DFT results

* Cs2AgGaF6 (space group Fm-3m): r²SCAN+rVV10 unit cell volume 664.4 Å³, number of formula units Z 4
* HfN (hafnium mononitride) (space group P63/mmc): MACE-MPA-0 (machine-learned potential) unit cell volume 46.67 Å³, number of formula units Z 2
* V4ZnGeC2 (space group P-6m2): PET-OMAD-S (machine-learned potential) unit cell volume (Z = 1) 92.34 Å³
* MoNiCu2 (space group P4mm): r²SCAN unit cell volume 48.83 Å³, number of formula units Z 1
* Ti6GaPb (space group Pm-3): PBE unit cell volume 140.0 Å³, number of formula units Z 1
* Ga4AsP3 (space group Amm2): SevenNet-l3i5 (machine-learned potential) unit cell volume 342.8 Å³, number of formula units Z 2
* Th2SbN2 (space group I4/mmm): r²SCAN+rVV10 unit cell volume 224.7 Å³, number of atoms in the cell 10
* MgSnAs2 (space group Ima2): PET-OMat-S (machine-learned potential) (remark: doubtful: it relaxed to a cell whose proportions differ from the given one's by over 8%) unit cell volume 373.2 Å³, number of atoms in the cell 16
* LaYO2Se (space group I4mm): r²SCAN+D3(BJ) unit cell volume (10 atoms) 188.7 Å³
* TaWO5 (space group C2/c): r²SCAN unit cell volume 338.2 Å³, number of formula units Z 4
* HfZrGe2O8 (space group I-4): PBE unit cell volume 256.5 Å³, number of atoms in the cell 24, volume per atom 10.69 Å³
* VS2 (vanadium disulfide) (space group P63mc): BEEF-vdW unit cell volume 112.0 Å³, number of atoms in the cell 6, volume per atom 18.67 Å³